First-principles data

Within PET-OMat-S (machine-learned potential), Ni5Fe (P-6m2, no. 187) is found to have a lowest zone-center optical phonon frequency (negative if imaginary) of 69.26 cm⁻¹.